Crystal  Space group  Method  Result
monoclinic CdHg2Te3  No. 5  PET-OMat-S (machine-learned potential)  volume of the unit cell 405.2 Å³; number of atoms in the cell 12
rhombohedral LaInSe3  No. 160  rev-vdW-DF2  unit cell volume (hexagonal axes) 467.2 Å³; number of atoms in the cell 15; volume per atom 31.15 Å³
Pd4Pt4Zn  I4/mmm  r2SCAN  unit-cell volume (Z = 2) 268.2 Å³
rhombohedral LiKO  No. 160  PBEsol  volume of the conventional unit cell (hexagonal axes) 136.8 Å³; number of formula units Z 3; volume per atom 15.20 Å³
trigonal NbSnSe4  No. 164  PBE+D3(BJ)  cell volume V (Z = 1) 138.8 Å³
rhombohedral B2O3  No. 146  r2SCAN  unit cell volume (hexagonal axes, 45 atoms) 923.9 Å³
Fe2CoPtB2  Fmm2  PBEsol  volume of the conventional unit cell 229.5 Å³; number of formula units Z 4
SrBi2O4  C2/m  LDA  volume of the unit cell 467.5 Å³; number of atoms in the cell 28
CuAgMnSbS4  I-4  rMS-RPBEl  cell volume (Z = 2) 363.9 Å³
orthorhombic CuGaRhO4  No. 74  r2SCAN  volume of the conventional unit cell 297.6 Å³; number of formula units Z 4
Mg2Pd6B  Fm-3m  r2SCAN  conventional cell volume (Z = 4) 523.6 Å³
hexagonal Y3AgAl3Ge2  No. 189  r2SCAN  unit-cell volume (9 atoms) 183.2 Å³
In24V7AsO56  Fmm2  r2SCAN  unit cell volume (Z = 4) 4196 Å³
orthorhombic Rh4TlAs3  No. 44  r2SCAN  unit cell volume (16 atoms) 266.6 Å³
trigonal ScAgSe2  No. 156  PET-OMat-S (machine-learned potential)  volume of the unit cell (4 atoms) 97.03 Å³; volume per atom 24.26 Å³
hexagonal Nb2Co3Si  No. 194  r2SCAN  unit cell volume (12 atoms) 150.8 Å³; volume per atom 12.57 Å³
tetragonal Co8Ru  No. 139  MACE-MPA-0 (machine-learned potential)  unit cell volume (Z = 2) 203.5 Å³; volume per atom 11.31 Å³
rhombohedral PdFe  No. 166  PBE  unit-cell volume (hexagonal axes, Z = 3) 83.37 Å³
cubic TbPt2Zn  No. 225  PBE  unit-cell volume 293.9 Å³; number of formula units Z 4
hexagonal Mg2In2O5  No. 194  r2SCAN  cell volume (18 atoms) 233.1 Å³
Cs2NaInCl6  Fm-3m  PBE  conventional cell volume 1239 Å³; number of formula units Z 4
orthorhombic SrCaZr2O6  No. 44  rigid-ion Morse (force field)  unit cell volume 272.6 Å³; number of formula units Z 2
rhombohedral GeAs2O7  No. 167  r²SCAN+rVV10  unit cell volume (hexagonal axes) 804.0 Å³; number of formula units Z 6; volume per atom 13.40 Å³
CsPS3  Immm  MS2  unit-cell volume 643.8 Å³; number of formula units Z 4; volume per atom 32.19 Å³
rhombohedral CdGa4Sb4Se  No. 160  PET-OMAD-S (machine-learned potential)  volume of the unit cell (hexagonal axes) 854.0 Å³; number of atoms in the cell 30
monoclinic GaAl2As3  No. 9  r2SCAN  volume of the conventional unit cell (Z = 4) 548.4 Å³
NiAs-type ScTe  No. 194  r2SCAN  unit cell volume (Z = 2) 102.7 Å³
tetragonal TaVPd2Al2  No. 115  LDA  unit-cell volume 100.3 Å³; number of formula units Z 1
monoclinic Ga2AsN  No. 8  PET-MAD-S 1.6 (machine-learned potential)  unit cell volume 389.5 Å³; number of formula units Z 6
zinc-blende SrO  No. 216  N12  conventional cell volume 170.4 Å³; number of atoms in the cell 8
monoclinic LaRuMnSi2  No. 5  PBEsol  unit cell volume (Z = 6) 508.9 Å³
Ir4Sb3AsTe4  Cm  PBEsol  volume of the unit cell 532.6 Å³; number of formula units Z 2